Ba2NiAs2 (Pbam) by r²SCAN => conventional cell volume 601.8 Å³, number of atoms in the cell 20
KFeSe2 (C2/c) by PBE => conventional cell volume 450.9 Å³, number of atoms in the cell 16, volume per atom 28.18 Å³
Rb8Na4BiAs3 (Imm2) by r²SCAN => conventional cell volume 1210 Å³, number of atoms in the cell 32
InGa14SnO24 (P1) by r2SCANh => conventional cell volume (Z = 1) 437.6 Å³, volume per atom 10.94 Å³
V3Rh5 (Amm2) by HSE06 => conventional cell volume 210.9 Å³, number of atoms in the cell 16
Pd2F5 (C2/c) by PET-OMat-S (machine-learned potential) => conventional cell volume 393.0 Å³, number of atoms in the cell 28
CsCl-type ruthenium aluminide by r2SCAN0 => conventional cell volume (2 atoms) 25.92 Å³
Cd3Zn2STe4 (Cm) by r²SCAN => conventional cell volume 605.9 Å³, number of formula units Z 2